Calculated properties

V5W11 in P4/mmm, tetragonal, neutral W-on-vanadium antisite (site 2 of 3), 32-atom simulation cell, W-rich chemical potentials | r2SCAN+rVV10 | formation energy: -0.16 eV
Sc2Rh2Ga in Immm, orthorhombic | r2SCAN | resistivity times mean free path along worst axis: 24.7 ×10⁻¹⁶ Ω m²
SrPd4Bi2 in P4_2/mnm, tetragonal | r2SCAN | absorption of a small sphere in water (400 to 700 nm): 24 μm²/μm³ | absorption of a small sphere in water (700 to 1350 nm): 4.8 μm²/μm³
Ni2MoSe5 in P2/c, monoclinic | r2SCAN+rVV10 | formation energy: -0.47 eV per atom
AsP3 in R3m | r2SCAN+rVV10 shifted to the HSE06 gap | refractive index at long wavelengths: 3.02 | electronic permittivity: 9.14 | refractive index at 589 nm: 3.47 | birefringence at long wavelengths: 0.634 | birefringence at 589 nm: 0.694 | onset of direct absorption at 1 per μm: 2.07 eV
Y3RhPd2InSn2 in Amm2 | AM05 (remark: doubtful: it includes the strain energy of another functional's geometry) | formation energy: -0.91 eV per atom
YTi6Sn4 (10-11) in R-3m, rhombohedral, 4.8 Å slab | r2SCAN | surface energy: 1.52 J/m²
PtGeS4 in P2/m, monoclinic | r2SCAN+rVV10 | mean Bader basin volume (Pt): 15.4 Å³ | mean Bader basin volume (Ge): 10.8 Å³ | mean Bader basin volume (S): 22.6 Å³
SrCoRuSi2 in I-4m2 | r2SCAN | calculated band gap: 0.00 eV
Ba2ZnAs2 (010) deposited on Ba2ZnN2 (001) | r2SCAN+rVV10 with HSE06 band edges | valence offset (film less substrate): 0.02 eV | conduction offset (film less substrate): -0.05 eV
Fd-3m MgAl2O4(110) on P42/mnm CoF2(100) | r2SCAN+rVV10 | work of separation: 1.51 J/m² | shortest distance across: 1.88 Å | interface dipole: 0.869 eV
CsInAl2Cl8 in R-3, rhombohedral | r2SCAN+rVV10 shifted to the HSE06 gap | refractive index at long wavelengths: 1.71 | electronic permittivity: 2.93 | refractive index at 589 nm: 1.74 | birefringence at long wavelengths: 0.003 | birefringence at 589 nm: 0.003 | Abbe number: 32